Nb5W3 in P4/mmm, #123 / r2SCAN+SOC / unit-cell volume: 136.8 Å³ / number of atoms in the cell: 8 / volume per atom: 17.11 Å³
Zn6CTeCl6 in P4/mmm, #123 / PET-OMat-S (machine-learned potential) / unit-cell volume: 280.2 Å³ / number of atoms in the cell: 14
Ag6AsPO6 in R3 / DFT-PBEsol / unit-cell volume (hexagonal axes, Z = 3): 569.5 Å³
Hf6MoIr5 in Cmmm / DFT-r2SCAN / unit-cell volume (24 atoms): 417.8 Å³
Pt2CuGa in P4/mmm, #123 / MACE-MPA-0 (machine-learned potential) / unit-cell volume (Z = 1): 57.24 Å³
Li3AgTe2 in Cmcm / DFT-r2SCAN / unit-cell volume (Z = 8): 1123 Å³
ordered IrPTe0.75S0.25 in R3, #146 / DFT-r2SCAN / unit-cell volume (hexagonal axes, 36 atoms): 641.9 Å³
Tl3AlF6 in C2/m / r2SCAN+rVV10 / unit-cell volume: 334.0 Å³ / number of formula units Z: 2 / volume per atom: 16.70 Å³